* Y2MgRu5B2 in P4/mbm: DFT (r2SCAN) electronic DOS at the Fermi energy 0.88 per eV per atom
* CsYAuTe3 in Cmcm: r²SCAN+rVV10 electronic DOS at the Fermi energy 0.43 per eV per atom